Calculated properties

AcFePuO6 (P312); r²SCAN+U; energy above hull 53 meV/atom; density 7.61 g/cm³; formation energy with spin-orbit coupling -2.808 eV/atom